β-dipotassium sulfate; HSEsol (remark: the highest of several in any direction); LO(Γ) frequency 1235 cm^-1